Computed values

crystal	space group	system	theory	remark	result
HfIrGa5	P4/mmm	-	LDA	-	calculated E$_{gap}$ 0.00 eV
MgPdZn3	P21/m	-	r2SCAN	-	avg. Bader vol. (Mg) 6.5 Å3; avg. Bader vol. (Pd) 22.5 Å3; avg. Bader vol. (Zn) 16.6 Å3
Sc4AsSe2S	P2/m	-	r2SCAN	-	bulk modulus 91 GPa
Mg$_{3}$Zn$_{16}$AlO$_{21}$H$_{20}$F$_{19}$	P1	-	HSE06	-	calculated E$_{gap}$ 4.80 eV
ordered ZnTe$_{0.8}$Se$_{0.2}$	P3m1	-	G0W0@r2SCAN	-	n-type Fermi surface complexity factor N$_{v}$*K* from G0W0 0.9; m$_{e}$* (G0W0, lightest direction) 0.18 m_e; G0W0 electron effective mass along the heaviest direction 0.75 m_e; assured electron Fermi-surface complexity factor N$_{v}$*K* at the G₀W₀ level 0.9; assured DOS mass m$_{d}$* for electrons from G₀W₀ 0.23 m_e
Ta2PdS6	C2/m	-	HSE06 with spin–orbit coupling	-	σ/τ at zero doping and T = 300 K 0.016 ×10¹⁸ per Ω m s; σ/τ at zero doping and T = 600 K 0.80 ×10¹⁸ per Ω m s; σ/τ at zero doping and T = 900 K 3.5 ×10¹⁸ per Ω m s
Al$_{3}$ScC$_{3}$	P6$_{3}$/mmc	-	r2SCAN	-	avg. Bader vol. (Sc) 9.3 Å3; avg. Bader vol. (Al) 4.3 Å3; avg. Bader vol. (C) 19.7 Å3
InAg	Amm2	-	PBEsol	-	ΔH$_{f}$ 0.01 eV/atom
double perovskite ErNaCs$_{2}$Cl$_{6}$	-	Na vacancy defect (Vac$_\text{Na}$)	r2SCAN+rVV10 with HSE06 band edges	further charges may be stable; 4f levels left out	acceptor ionization energy (0/-) 1.70 eV; (0/-) charge transition level below the CBM 5.02 eV
Y$_{2}$BaF$_{8}$	C2/m	electron carriers	r2SCAN with spin–orbit coupling	-	maximum power factor divided by relaxation time at room temperature with a Seebeck coefficient magnitude of at least 100 μV/K 7.4 ×10¹⁰ W/(m K² s)
ordered Mg$_{0.2}$Zn$_{0.8}$Se	I-4	-	r2SCAN	-	ρ 4.83 g cm⁻³; energy above the convex hull of competing phases 8 meV/atom; cohesive energy per atom 2.99 eV/atom
KSb$_{4}$F$_{13}$	I4/m	electron carriers	HSE06 with spin–orbit coupling	-	S (300 K, doping 1e+18 cm⁻³) -615 μV/K; S (300 K, doping 1e+19 cm⁻³) -418 μV/K; S (300 K, doping 1e+20 cm⁻³) -228 μV/K; S (300 K, doping 1e+21 cm⁻³) -76 μV/K